First-principles data

We ran r2SCAN on AlPd2Ba (R-3m, No. 166) and found that its volume per atom is 23.8 Å3/atom.
We ran r2SCAN on TiP (I41md, No. 109) and found that its DOS near EF (about ±0.4 eV) is 0.509 states/eV per atom, its degree of spin polarisation around EF is -4.73 % and its largest local magnetic moment (spin contribution) is 0.543 μ_B.
We ran HSE06 on a neutral C vacancy (site 5 of 6) in Ta3Nb2TiC6 (P1) (24-atom cell) and found that its DOS near EF (about ±0.4 eV) is 0.260 states/eV per atom.
When epsilon carbide (Fe3C) is calculated with r2SCAN + SOC, the magnetic anisotropy constant K is 1.26 MJ/m³, the anisotropy energy E_ani is 0.11 meV per magnetic atom, the magnetocrystalline anisotropy field μ₀H_A is 1.6 T, the dimensionless magnetic hardness (κ) is 0.63, the upper limit of the energy product is 793 kJ/m³ and the spin magnetization μ₀M is 2.00 T. Measurements on Fe3C (Pnma) find a saturation magnetisation of 1.5 T. Measurements on Fe3C (cementite, Pnma) find a magnetic anisotropy constant of 0.334 MJ/m³ (single crystal, 5 K, magnetocrystalline anisotropy energy, easy axis c, hard axis a).
We ran r2SCAN+rVV10 on orthorhombic YF3(010)/cubic GeTe(100) and found that its interfacial work of separation is 0.284 J m⁻², its d_min (film–substrate) is 2.96 Å and its interfacial dipole energy is -0.126 eV.
When SiH2 (P21/m, No. 11) is calculated with r2SCAN+rVV10, the formation energy is 0.05 eV per atom.
When Zn2IrNi (P4/mmm, No. 123) is calculated with r2SCAN, the energy of the highest-frequency phonon mode is 36 meV.
When GaAuMg4 (P4/mmm, No. 123) is calculated with r2SCAN, the bulk modulus B0 is 52 GPa.
When interstitial H in CaAs (P-62m) (in the growth that favours it most) is calculated with r2SCAN+rVV10 with HSE06 band edges, the formation energy (EF = Eg/2) is 0.67 eV.
When Mn2BaSi2O7 (C2/c, No. 15) is calculated with r2SCAN+U, the energy above the convex hull is 0.0 meV/atom and the theoretical density is 4.15 g cm⁻³.
We ran r2SCAN + SOC on PtIn6Ga2O8 (Fm-3m) (remark: The undoped crystal's own electrons and holes change the coefficient by 10 μV/K or more up to 10¹⁸ per cm³ at 600 K and up to 10¹⁹ at 900 K, and the second set's often at heavier doping and lower temperature too. Those values, of which some even have their sign reversed, hang on the gap, and on giving electrons and holes the same relaxation time. r2SCAN usually makes a gap too narrow. HSE06 gives these bands a gap of 1.47 eV; The holes are so heavy that they may hop rather than move in bands, which the calculation assumes) and found that its thermopower of the undoped material at 600 K assuming DOS-proportional scattering is -605 uV/K and its thermopower of the undoped material at 900 K assuming DOS-proportional scattering is -373 uV/K.
When Al36MnTi36Zr35 (R-3m, No. 166) is calculated with PBEsol (remark: the magnetic order is undecided), the largest site-resolved magnetic moment is 2.94 μ_B, the magnetization is 0.01 T and the unsigned degree of spin polarisation at EF is 1 %.
When Al2NP (R3m, No. 160) is calculated with rev-vdW-DF2, the formation energy is -0.77 eV per atom.
We ran r2SCAN+rVV10 with HSE06 band edges on a Mo(110) coating on LiAlO2(100) and found that its electron injection barrier is 2.16 eV.
We ran r2SCAN-L on TlSrB2O6 (R-3, No. 148) and found that its volume per atom is 13.2 Å3/atom.
When PdCuRbF5 (Pnma, No. 62) is calculated with HSE06, the calculated Eg^dir is 3.05 eV.